{"compound": "NiAs-type CoSb", "method": "GGA-PBEsol", "cell volume V [Å³]": 64.85, "number of formula units Z": 2}
{"compound": "Bi2Sb2S3", "space_group": "R-3m, No. 166", "method": "r2SCAN+D4", "cell volume (hexagonal axes, 21 atoms) [Å³]": 588.2}
{"compound": "Cd2ThS4", "space_group": "Cmmm, No. 65", "method": "r2SCAN+D3(BJ)-ATM", "cell volume V (Z = 2) [Å³]": 335.8}
{"compound": "Li4PmDy3Se8", "space_group": "R-3m, No. 166", "method": "r²SCAN", "unit cell volume (hexagonal axes, Z = 3) [Å³]": 1126}
{"compound": "LaPdInGa2", "space_group": "F222, No. 22", "method": "HISS", "unit cell volume (Z = 4) [Å³]": 419.1}
{"compound": "MgAlPSe", "space_group": "R3m", "method": "PET-OMat-S (machine-learned potential)", "unit cell volume (hexagonal axes, 12 atoms) [Å³]": 283.3}
{"compound": "Li2GeTe3", "space_group": "Cmc21, No. 36", "method": "r2SCAN+rVV10", "cell volume [Å³]": 722.9, "number of atoms in the cell": 24}
{"compound": "TaCrCo2As2", "space_group": "I-42d, No. 122", "method": "GGA-PBE", "unit-cell volume (24 atoms) [Å³]": 362.2}
{"compound": "LaCuAl5", "space_group": "P4/mmm, No. 123", "method": "PET-OMAD-S (machine-learned potential)", "unit-cell volume (Z = 1) [Å³]": 130.4}
{"compound": "YScGa2N4", "space_group": "P4/mmm, No. 123", "method": "GGA-PBEsol", "unit cell volume [Å³]": 91.87, "number of atoms in the cell": 8, "volume per atom [Å³]": 11.48}
{"compound": "HfZr3Au2", "space_group": "P4mm, No. 99", "method": "PET-OMAD-S (machine-learned potential)", "volume of the unit cell [Å³]": 122.0, "number of atoms in the cell": 6}
{"compound": "SrS3", "space_group": "Aea2, No. 41", "method": "GGA-PBEsol", "volume of the conventional unit cell [Å³]": 383.3, "number of formula units Z": 4}